Compound	Space group	Functional	Remark	top zone-centre optical mode [cm-1]
tetragonal Ti5W4Ir	P4/mmm	r2SCAN	without LO-TO splitting	322